DFT results

Crystal  Symmetry  System  Method  Remark  Result
IrCa$_3$SrO$_6$  No. 5  -  DFT (r2SCAN)  -  rms displacement along one axis at 0 K (Sr) 0.038 Å; rms displacement along one axis at 0 K (Ca) 0.048 Å; rms displacement along one axis at 0 K (Ir) 0.026 Å; rms displacement along one axis at 0 K (O) 0.058 Å
Ru$_4$Ta$_3$Mg  No. 47  -  DFT (r2SCAN)  -  plasma frequency 3.49 eV; rms Fermi velocity 4.41 ×10⁵ m/s; resistivity times mean free path 19.5 ×10⁻¹⁶ Ω m²; lowest plasma frequency 2.63 eV; highest plasma frequency 4.17 eV; resistivity times mean free path along best axis 14.0 ×10⁻¹⁶ Ω m²
PtSr$_3$O$_4$  No. 139  -  hybrid DFT (HSE06)  -  lowest optical phonon at the zone centre (negative if imaginary) -60.70 cm⁻¹
Li$_2$NaBP$_2$O$_8$  No. 2  -  r²SCAN+rVV10  -  energy of formation -2.56 eV per atom
Sn$_2$CuAu  No. 156  As$_{\mathrm{Sn}}$ center (site 4 of 8), 1 in every 24 substituted  DFT (r2SCAN)  -  density of states within about 0.4 eV of the Fermi level 0.337 states/eV per atom
BeZnGe$_2$N$_4$  No. 82  Mn$_{\mathrm{Zn}}$ center  r²SCAN with HSE06 band edges  -  transition level above valence band (+3/+2) 0.20 eV; transition level below conduction band (+3/+2) 3.63 eV; transition level above valence band (+2/+1) 0.53 eV; transition level below conduction band (+2/+1) 3.30 eV; transition level above valence band (+1/0) 1.23 eV; transition level below conduction band (+1/0) 2.60 eV
Ti$_3$Pb$_4$TeO$_{13}$  No. 160  -  r²SCAN shifted to the HSE06 gap  -  theoretical onset above band gap 0.95 eV; onset of direct absorption at 10 per μm 3.79 eV; direct absorption at 589 nm 0.00 per μm; efficiency of an ideal solar cell 0.5 μm thick by direct absorption 1.5 %
zircon-type HoPO$_4$  -  electron carriers  r²SCAN+SOC  -  Seebeck coefficient at 900 K (doping 1e+18 per cm³) -812 μV/K; Seebeck coefficient at 900 K (doping 1e+19 per cm³) -613 μV/K; Seebeck coefficient at 900 K (doping 1e+20 per cm³) -416 μV/K; Seebeck coefficient at 900 K (doping 1e+21 per cm³) -223 μV/K
C5H4N2O3Se2  P-1  -  r²SCAN+D3(BJ)  -  mean electron mass 2.48 electron masses
Ga$_2$ZnGeN$_4$  No. 121  Tm$_{\mathrm{Zn}}$ center  hybrid DFT (HSE06)  4f levels left out  transition level above valence band (+1/0) 2.96 eV; transition level below conduction band (+1/0) 0.03 eV
Ba6Si2O  P21/c  -  DFT (r2SCAN)  -  shear modulus 12.1 GPa; Young's modulus 30.7 GPa; Poisson ratio 0.27; density 4.39 g/cm³; hydrostatic bulk modulus 22.3 GPa; universal anisotropy index 0.42
YNbRh2Sb2  Pmn21  holes  HSE06+SOC  -  highest power factor over relaxation time (300 K) 6.0 ×10¹⁰ W/(m K² s); highest power factor over relaxation time (600 K) 20 ×10¹⁰ W/(m K² s); highest power factor over relaxation time (900 K) 35 ×10¹⁰ W/(m K² s)
LaMn2Al3  P6/mmm  -  DFT (r2SCAN)  -  site moments (Mn) 3.62 μB; site moments (Al) -0.09 μB
PtRh$_2$Ir  No. 119  -  DFT (LDA)  -  volume 13.8 Å³ per atom
YScZr2Sb2  I4mm  -  DFT (r2SCAN)  -  mean Bader basin volume (Y) 17.3 Å³; mean Bader basin volume (Sc) 14.1 Å³; mean Bader basin volume (Zr) 20.2 Å³; mean Bader basin volume (Sb) 37.2 Å³
UAuRbSe$_3$  No. 63  -  r²SCAN+rVV10  -  nearest neighbours (Au–Se) 2.56 Å; nearest neighbours (U–Se) 2.86 Å; nearest neighbours (Rb–Se) 3.44 Å